[r2SCAN meta-GGA] Ni6InAs (space group P4/mmm): number of electrons in occupied 3d states per Ni atom = 8.9, mean energy of the filled nickel 3d states measured from the Fermi level = -1.82 eV, number of electrons in occupied 5s states per In atom = 1.3, mean energy of the filled indium 5s states measured from the Fermi level = -6.77 eV, number of electrons in occupied 5p states per In atom = 2.4, mean energy of the filled indium 5p states measured from the Fermi level = -4.12 eV
[r2SCAN+U] Mn2InTaO6 (space group R3), at 600 K: lattice thermal conductivity (κl) along [100] = 2.9 W/m·K, κph ∥ b = 2.9 W/m·K, phonon thermal conductivity parallel to c = 2.8 W/m·K
[r2SCAN with spin–orbit coupling] corundum-type indium oxide, electrons: maximum S²σ/τ at 300 K = 1.8 ×10¹⁰ W/(m K² s), maximum S²σ/τ at 600 K = 4.9 ×10¹⁰ W/(m K² s), maximum S²σ/τ at 900 K = 8.9 ×10¹⁰ W/(m K² s)
[r2SCAN meta-GGA] BaCa2ZnF8 (space group P-1): effective mass mn* for electrons 23° away from [1−1−1] = 0.55 m0, effective mass mn* for electrons 14° away from [1−11] = 0.62 m0, effective mass of electrons at an angle of 21° to the crystallographic a axis = 0.67 m0